tetragonal Fe4Pd5 [I4/mmm]; r²SCAN; DOS near E_F (about ±0.2 eV) 0.881 states/eV per atom; spin polarisation near the Fermi level -70.16 %; largest atomic spin magnetic moment 3.313 μB